Computed values

compound & symmetry & theory & strongest infrared line [cm-1] & strongest infrared line's intensity [km/mol] & total infrared intensity [km/mol] & highest polar longitudinal frequency [cm-1] \\
\hline
Sr2SiO3Cl2 & I4/m & r2SCAN & 1011 & 859 & 3921 & 1063 \\
hexagonal Nd₃CuSnS₇ & P6₃ & r2SCAN & 225 & 1557 & 4827 & 394 \\
rhombohedral CuTaF₆ & R-3 & r2SCAN & 541 & 1214 & 2414 & 618 \\
triclinic Cu₄O(SeO₃)₃ & P-1 & r²SCAN and HSE06 & 631 & 1213 & 7474 & 836 \\
monoclinic HfTeO₅ & C2/c & r2SCAN & 769 & 2202 & 7493 & 972 \\
LiSr3As2H & Pnma & r2SCAN & 847 & 1341 & 6214 & 918 \\
monoclinic ZnFeSi₂O₆ & C2/c & r²SCAN+U and HSE06 & 884 & 1473 & 6996 & 1132 \\
trigonal Ba₃Te₂Se & P-3m1 & r²SCAN+rVV10 and r²SCAN & 104 & 438 & 952 & 154 \\
KMnCl3 & P4/mbm & r²SCAN+U and HSE06 & 240 & 270 & 934 & 292 \\
Ru2Si3 & Pbcn & r2SCAN & 433 & 1693 & 7429 & 515 \\
rhombohedral BaSrO₂ & R-3m & r2SCAN & 162 & 1779 & 2774 & 439 \\
trigonal InGaSiF₆ & P3m1 & r2SCAN & 699 & 1589 & 3299 & 775 \\
rhombohedral Mg₅Ni₃O₈ & R-3m & r²SCAN+U and HSE06 & 406 & 5783 & 9287 & 685 \\
double perovskite Pr₂CoTiO₆ & - & r²SCAN+U and HSE06 & 379 & 1368 & 11291 & 681 \\
tetragonal BaSnF₄ & - & r²SCAN+rVV10 and r²SCAN & 144 & 595 & 2071 & 460 \\
monoclinic CaY₂Se₂S₂ & P2/m & r²SCAN+rVV10 and r²SCAN & 176 & 589 & 3039 & 348 \\
monoclinic CoCl₂·2H₂O & C2/m & r²SCAN+U+rVV10 and HSE06 & 3579 & 3233 & 7106 & 3650 \\
orthorhombic inverse perovskite Sr₃SiO & - & r²SCAN+rVV10 and r²SCAN & 144 & 628 & 3842 & 374 \\
AuI & P42/ncm & r²SCAN+rVV10 and r²SCAN & 194 & 8.73 & 24.2 & 197 \\
monoclinic SrPd(SeO₃)₂ & C2/c & r2SCAN & 628 & 1607 & 4985 & 862 \\
Sr2FeO3 & Immm & r²SCAN+U and HSE06 & 327 & 1052 & 3670 & 658 \\
Sr3ZnON2 & P4/mmm & r2SCAN & 280 & 1441 & 5120 & 744 \\